Calculated properties

crystal & space group & case & functional & remark & result \\
\hline
YScO2Se & P21/m & Sc vacancy & r²SCAN with HSE06 band edges & - & spectral width of the emission at T = 300 K (e⁻ capture, initial q = -2) 0.48 eV \\
BaSr₂MgSi₂O₈ & P-3m1 & potassium dopant on a barium site (KBa) & r²SCAN with HSE06 band edges & further charges may be stable & spectral width of the emission at T = 300 K (e⁻ capture, initial q = 0) 0.81 eV \\
LaMg₂NbN₄ & Pmn2₁ & oxygen dopant on a nitrogen site (ON), 4b (0.22, 0.66, 0.61) & r²SCAN with HSE06 band edges & further charges may be stable & luminescence band width at 300 K for capture of a hole by the defect with charge 0 0.56 eV \\
Sr7Hf(BO3)6 & R-3 & Be on B's site & r²SCAN with HSE06 band edges & - & spectral width of the emission at T = 300 K (e⁻ capture, initial q = 0) 0.77 eV \\
V2O5 & C2/m & S on O's site, site 4i at 0.15 0 0.48 & r²SCAN+rVV10 with HSE06 band edges & further charges may be stable & luminescence band width at 300 K for capture of a hole by the defect with charge +2 0.61 eV \\
Ba₅V₃O₁₂F & P6₃/m & promethium dopant on a barium site (Pm_Ba), 4f (1/3, 2/3, z) with z = 0.0 & r²SCAN with HSE06 band edges & further charges may be stable & luminescence band width at 300 K for capture of a hole by the defect with charge 0 0.46 eV \\
Sr₂ZnP₂ & Ibam & carbon dopant on a phosphorus site (CP) & r²SCAN+rVV10 with HSE06 band edges & - & luminescence band width at 300 K for capture of a hole by the defect with charge -1 0.32 eV \\
wurtzite-derived Mg₂SbN₃ & Cmc2₁ & antisite nitrogen on the antimony sublattice (NSb) & r²SCAN with HSE06 band edges & - & spectral width of the emission at T = 300 K (e⁻ capture, initial q = +1) 0.58 eV \\
Fr₂ZrW₃O₁₂ & C2 & nitrogen dopant on an oxygen site (NO), Wyck. 4c, x/a = 0.13, y/b = 0.69, z/c = 0.69 & r²SCAN with HSE06 band edges & - & spectral width of the emission at T = 300 K (e⁻ capture, initial q = 0) 0.71 eV \\
KNaLaNbO₅ & P4/nmm & barium dopant on a potassium site (BaK) & r²SCAN with HSE06 band edges & further charges may be stable & luminescence band width at 300 K for capture of a hole by the defect with charge 0 0.71 eV \\
Ca₃Al₂As₄ & C2/c & native arsenic interstitial (Asᵢ) & r²SCAN with HSE06 band edges & - & spectral width of the emission at T = 300 K (e⁻ capture, initial q = 0) 0.33 eV \\
Y₂Se₃ & Fddd & magnesium dopant on an yttrium site (MgY), at (x, y, z) = (0.12, 0.12, 0.04), Wyckoff 16g & r²SCAN+rVV10 with HSE06 band edges & further charges may be stable & spectral width of the emission at T = 300 K (e⁻ capture, initial q = 0) 0.47 eV \\
LuY₃O₆ & C2 & nickel dopant on a lutetium site (NiLu), site 2a: 0 0 0 & r²SCAN with HSE06 band edges & further charges may be stable & spectral width of the emission at T = 300 K (e⁻ capture, initial q = 0) 0.59 eV \\
β-Si₃N₄ & P6₃/m & iron dopant on a silicon site (FeSi) & r²SCAN with HSE06 band edges & - & luminescence band width at 300 K for capture of a hole by the defect with charge -2 0.60 eV \\
monoclinic GaTe & C2/m & F on Te's site, site 4i at 0.04 0 0.33 & r²SCAN+rVV10 with HSE06 band edges & - & spectral width of the emission at T = 300 K (e⁻ capture, initial q = +1) 0.37 eV \\
wurtzite ZnO & - & arsenic dopant on an oxygen site (AsO) & hybrid DFT (HSE06) & further charges may be stable & luminescence band width at 300 K for capture of a hole by the defect with charge -1 0.46 eV \\
MgBeS₂ & I-42d & lithium dopant on a beryllium site (LiBe) & r²SCAN with HSE06 band edges & further charges may be stable & spectral width of the emission at T = 300 K (e⁻ capture, initial q = 0) 0.49 eV \\
KNa₂P₃O₉ & P-1 & fluorine dopant on an oxygen site (FO), Wyckoff 2i, at 0.39 0.11 0.23 in direct coordinates & r²SCAN with HSE06 band edges & - & luminescence band width at 300 K for capture of a hole by the defect with charge -1 0.90 eV \\
Y₂ZnS₄ & Pnma & sulfur vacancy (VS), Wyckoff position 8d at (0.17, 0.52, 0.25) & r²SCAN with HSE06 band edges & further charges may be stable & luminescence band width at 300 K for capture of a hole by the defect with charge 0 0.57 eV \\